Compound	Symmetry	Method	Superconducting gap without 4f moments [meV]	Gap spread without 4f moments [%]	London penetration depth without 4f moments [nm]	Coherence length without 4f moments [nm]	Sommerfeld coefficient with phonon enhancement [mJ/(K² mol of formula units)]	States of both spins at Fermi level [per eV per atom]
tetragonal NdRh2P2	P4/nmm	r2SCAN	0.35	90	69	150	9.5	0.52